Calculated properties

crystal; symmetry; system; theory; remark; result
amorphous La67Hf25Ta8 oxide; -; -; r²SCAN+rVV10; a learned potential made the glass; "mean Born effective charge (BEC) on hafnium atoms 4.76 e; mean Born effective charge (BEC) on lanthanum atoms 4.17 e; mean Born effective charge (BEC) on oxygen atoms -2.60 e; mean Born effective charge (BEC) on tantalum atoms 5.70 e"
F6LaRh; R-3; -; DFT-r2SCAN; -; "pressure derivative of the band gap 27.1 meV/GPa; calculated hydrostatic deformation potential of the gap (dE_g/dlnV) -0.44 eV; calculated slope of the minimum direct gap vs. ln(V/V_0) -0.74 eV; bulk modulus of elasticity 16.4 GPa"
CFeLa; Fmmm; -; r²SCAN+SOC; -; μ_orb of Fe (spins ∥ b) 0.030 μB
C6CoCs2N6Rb; P2_1/c; -; DFT-r2SCAN; -; "electric field gradient V_zz at Cs -3.63 ×10²¹ V/m²; quadrupole asymmetry parameter for cesium 0.86; size of the Cs NMR quadrupolar coupling C_Q 0.301 MHz; highest Cs NQR frequency 0.059 MHz; electric field gradient V_zz at Rb -1.46 ×10²¹ V/m²; quadrupole asymmetry parameter for rubidium 0.81"
AlAuLa; Imm2; in the unit cell of LaZnAl; DFT-r2SCAN; -; "density of states within about 0.4 eV of the Fermi energy 0.570 states/eV per atom; intraband plasma frequency ω_p (isotropic average) 3.094 eV; product of resistivity and electron mean free path, averaged over directions 22.65 10⁻¹⁶ Ω m²"
BaCa2Sb2; P-3m1; -; r²SCAN+rVV10; -; "shear modulus μ 18.9 GPa; Young's modulus E 47.7 GPa; Poisson coefficient 0.26; density 3.98 g/cc; bulk modulus of elasticity 32.6 GPa; universal anisotropy index A^U 0.43"
InO4V; Pnc2; -; DFT-r2SCAN; -; net magnetic moment μ 0.00 μB per atom
LaTaO4(100)/KMgF3(110) junction; -; -; r²SCAN+rVV10; -; "work of interfacial separation 0.939 J/m^2; shortest film–substrate distance 2.41 Å; dipole potential step across the interface -0.0260 eV"